First-principles data

compound & space group & system & functional & remark & result \\
\hline
orthorhombic K$_{2}$AuBr$_{2}$Cl$_{2}$ & Cmmm & (001) in-plane biaxial strain of -1.5% & r2SCAN & - & lowest zone-centre optic mode frequency (negative when imaginary) 49.06 cm^-1 \\
monoclinic Ti$_{3}$Ni$_{2}$Ga$_{4}$ & C2/m & - & r2SCAN & - & occupation n_4p per Ga atom 2.5; occupied Ga 4p band centre relative to E$_{F}$ -3.45 eV \\
orthorhombic Ba$_{2}$AgRuO$_{6}$ & Pmmn & - & r2SCAN & - & occupation n_4d per Ag atom 9.5; occupied Ag 4d band centre relative to E$_{F}$ -3.16 eV; occupation n_5p per Ba atom 5.9; occupied Ba 5p band centre relative to E$_{F}$ -11.37 eV; occupation n_4d per Ru atom 5.4; occupied Ru 4d band centre relative to E$_{F}$ -5.03 eV \\
NdCrOS2 & C2/m & at 300 K & r2SCAN & - & intragrain lattice thermal conductivity along a for a grain size of 100 nm 4.0 W/mK; κ$_{L}$ along b in a single 100 nm grain 8.3 W/mK; phonon thermal conductivity in the c direction inside one 100 nm grain 3.2 W/mK \\
In$_{0.0625}$Al$_{0.9375}$As$_{0.625}$Sb$_{0.375}$/In$_{0.1875}$Ga$_{0.8125}$As$_{0.6875}$Sb$_{0.3125}$, pseudomorphic on InP(001) & - & - & HSE06 with spin–orbit coupling & - & conduction-band offset (second layer minus the first layer) -0.609 eV; valence-band offset (first layer minus the second layer) -0.375 eV; theoretical E$_{g}$(first layer) 1.553 eV; theoretical E$_{g}$(second layer) 0.569 eV \\
cubic Ba$_{2}$NiOsO$_{6}$ & Fm-3m & - & PBEsol & - & current-weighted electron mean free path at 300 K 7.1 nm; conductivity spin polarization (σ$_{maj}$ − σ$_{min}$)/(σ$_{maj}$ + σ$_{min}$) -37 % \\
glassy Al$_{0.4286}$O$_{0.4286}$N$_{0.1429}$ & - & substitutional carbon on the oxygen site, average over sites & r2SCAN & the same calculation in HSE06 failed its lab check in oxides; a learned potential made the glass & (+2/+1) CTL above the VBM 1.16 eV; (+1/0) CTL above the VBM 1.44 eV; acceptor ionization energy (0/-1) 1.80 eV; (-1/-2) CTL above the VBM 2.36 eV; (+2/0) CTL above the VBM 1.30 eV; (+1/-1) CTL above the VBM 1.62 eV \\
hexagonal Sc$_{5}$MgZn$_{3}$ & P6$_{3}$/mcm & - & r2SCAN & - & average QTAIM charge of Sc 1.28 e; average QTAIM charge of Zn -2.47 e \\